Computed values

BaAg₂HfS₄ [No. 23] | DFT-r2SCAN | mean electronic relative permittivity: 5.904 | long-wavelength refractive index (mean over directions): 2.430
BaAg₂SnS₄ [No. 23] | MACE-MPA-0 (machine-learned potential) | lowest optical phonon at the zone centre (negative if imaginary): 41.99 cm⁻¹
C₅H₄LiNO₃S [No. 2] | r2SCAN+rVV10 | bulk modulus: 20 GPa
LaBiO₂Br₂ [No. 99] | DFT-PBEsol | elastic constant C13: 34.27 GPa | elastic constant C33: 32.48 GPa | elastic constant C44: 25.04 GPa | Poisson's ratio (Hill average): 0.257 | longitudinal speed of sound in a polycrystal: 3.338 km/s | transverse speed of sound in a polycrystal: 1.909 km/s
Ti₄AgC₃ [No. 194] | DFT-r2SCAN | absorption of a small sphere in water (400 to 700 nm): 16 μm²/μm³ | absorption of a small sphere in water (700 to 1350 nm): 5.4 μm²/μm³
TlPb8O4Br9 [P4/n] | r2SCAN+rVV10 | hole mass (in the ab plane): 4.2 m_e | hole mass (along c): 2.8 m_e
Nb3O5 [Cc] | GW (G₀W₀@HSE06) | quasiparticle weight at valence top: 0.74 | quasiparticle weight at conduction bottom: 0.75
CaLaRhAu [No. 38] | DFT-r2SCAN | field gradient Vzz (Ca): 0.27 ×10²¹ V/m² | field gradient's asymmetry (Ca): 0.62 | quadrupole coupling size (Ca): 0.265 MHz | highest NQR line (Ca): 0.055 MHz
TlPuVCl₆ [No. 163] | r2SCAN+U | field gradient Vzz (Cl): -5.79 ×10²¹ V/m² | field gradient's asymmetry (Cl): 0.48 | quadrupole coupling size (Cl): 11.4 MHz | highest NQR line (Cl): 5.94 MHz
Ga₃AlO₆ [No. 2], Ce_Ga, Wyckoff 2i, at 0.08 0.32 0.19 in direct coordinates | r2SCAN with HSE06 band edges | zero phonon line (hole capture at charge 0): 3.55 eV | mean phonon energy (hole capture at charge 0): 75 meV | emission peak if radiative (hole capture at charge 0): 2.71 eV
Co₃Rh [No. 194] | DFT-r2SCAN | calculated band gap: 0.00 eV
Ti₄Mn₃Ir [No. 47] | DFT-r2SCAN | nearest neighbours (Ti–Mn): 2.53 Å | nearest neighbours (Ti–Ir): 2.63 Å
Hf3N4 [Fd-3m], at 600 K | DFT-r2SCAN | cubic forces at classical thermal displacements percent of harmonic: 18 | four phonon percent of heat carrying phonons scattering: 10 | tunnelling percent of conductivity: 12
CdTiN₂ [No. 33] | DFT-r2SCAN | volume: 13.9 Å³/atom
B19 WIr [Pmma], -2.25% biaxial strain in the (010) plane, other dimensions held | SevenNet-0 (machine-learned potential) (remark: without LO-TO splitting) | highest zone-center phonon frequency: 180 cm-1
Mn₃Sc₃S₈ [No. 12] | DFT-r2SCAN | elastic constant (C44): 25.5 GPa | elastic constant (C55): 27.1 GPa | elastic constant (C66): 26.8 GPa | elastic constant (C15): -7.9 GPa | elastic constant (C25): 7.7 GPa | elastic constant (C35): 1.4 GPa
cubic rubidium hexafluorotitanate | DFT-r2SCAN | gap slope with pressure: 4.5 meV/GPa | calculated gap slope with log volume: -0.09 eV | calculated least direct gap slope with log volume: -0.12 eV | hydrostatic bulk modulus: 19.4 GPa
TiNb₂WP₄ [No. 25] | PET-OMat-S (machine-learned potential) | lowest optical phonon at the zone centre (negative if imaginary): 89.29 cm⁻¹
potassium tetraperoxotantalate [No. 121] | DFT-r2SCAN | bulk over shear modulus: 2.05 | longitudinal sound speed: 4.01 km/s | transverse sound speed: 2.18 km/s | mean sound speed: 2.43 km/s | Debye temperature: 294 K | minimum lattice thermal conductivity: 0.77 W/(m K)
CdS [R3m] | r2SCAN and r2SCAN+rVV10 (remark: signs depend on the cell's orientation) | electrons' part of the Pockels coefficient (r33): -1.89 pm/V | electrons' part of the Pockels coefficient (r13): 1.00 pm/V | electrons' part of the Pockels coefficient (r51): 0.99 pm/V | electrons' part of the Pockels coefficient (r22): -0.56 pm/V
Ba₂Ru₂Cu₄P₅ [No. 139] | DFT-r2SCAN | density: 6.18 g/cm³ | energy above competing phases: 22 meV/atom | cohesive energy: 4.48 eV/atom | states at Fermi level: 0.50 per eV per atom
Ca₅PbSe₆ [No. 12] | r2SCAN+rVV10 | energy above hull: 13 meV/atom | cohesive energy: 4.58 eV/atom | density: 4.62 g/cm³ | formation energy with spin-orbit coupling: -2.025 eV/atom
NbRhNi [P63/mmc] | DFT-HSE06 | lowest optical phonon at the zone centre (negative if imaginary): 93.72 cm⁻¹
YTa2Fe9 [R-3m] | DFT-r2SCAN | shear modulus: 95.2 GPa | Young's modulus: 239 GPa | Poisson ratio: 0.26 | density: 9.52 g/cm³ | hydrostatic bulk modulus: 165 GPa | universal anisotropy index: 0.11
amorphous In59Ga22Al19 oxide | r2SCAN+rVV10 (remark: a learned potential made the glass; this method failed its lab check; its conductivities tend to be low) | Allen-Feldman thermal conductivity (100 K): 0.420 W/(m K) | Allen-Feldman thermal conductivity (150 K): 0.552 W/(m K) | Allen-Feldman thermal conductivity (200 K): 0.643 W/(m K) | Allen-Feldman thermal conductivity (250 K): 0.707 W/(m K) | Allen-Feldman thermal conductivity (400 K): 0.807 W/(m K) | Allen-Feldman thermal conductivity (500 K): 0.837 W/(m K)
CrRuIr₂ [No. 25] | DFT-r2SCAN | states at Fermi level with spin-orbit coupling: 0.55 per eV per atom | cohesive energy with spin-orbit coupling: 5.78 eV/atom
Bi₂P₃N₇ [No. 113] | DFT-HSE06 | calculated least direct gap: 3.52 eV
LiLuMnO₃ [No. 63] | r2SCAN+U | distance to the next valence band of its spin: 0.00 eV
BaB₂S₄ [No. 9], 600 K | DFT-r2SCAN | median free path (heat carriers): 3.9 nm | median speed (heat carriers): 2.2 km/s | median lifetime (heat carriers): 2.2 ps
orthorhombic zirconium molybdate | DFT-r2SCAN | strongest Raman line: 1003 cm-1 | strongest Raman line percent of area: 17 | strongest Raman line efficiency: 220 ×10⁻⁹ per cm per sr | total Raman efficiency: 1300 ×10⁻⁹ per cm per sr | mean electronic permittivity: 3.46
YAl3N4 [Cm], N vacancy, site 2a at 0.57 0 0.27 | DD-RSH-CAM (remark: further charges may be stable) | emission width at 300 K (electron capture at charge +2): 0.55 eV
CdAlF₆ [No. 148] | PET-MAD-S 1.6 (machine-learned potential) | lowest optical phonon at the zone centre (negative if imaginary): 104.2 cm⁻¹